{"compound": "Li3Tb2YS6", "space_group": "C2/m", "method": "r²SCAN", "remark": "4f levels left out", "formation energy relative to the convex hull [meV per atom]": 0.0, "volumetric mass density [g/cm^3]": 4.18}
{"compound": "Ag3La3Sb4", "space_group": "No. 220", "method": "r2SCAN+rVV10", "formation energy relative to the convex hull [meV per atom]": 44, "energy of cohesion [eV/atom]": 4.25, "volumetric mass density [g/cm^3]": 7.74, "DFT+SOC formation energy [eV/atom]": -0.909}
{"compound": "AsKMgTe3", "space_group": "No. 11", "method": "r2SCAN+rVV10", "formation energy relative to the convex hull [meV per atom]": 43, "energy of cohesion [eV/atom]": 2.88, "volumetric mass density [g/cm^3]": 4.35, "DFT+SOC formation energy [eV/atom]": -0.660}
{"compound": "AlCrSe3", "space_group": "No. 11", "method": "r2SCAN+rVV10", "formation energy relative to the convex hull [meV per atom]": 60, "energy of cohesion [eV/atom]": 3.99, "volumetric mass density [g/cm^3]": 4.47}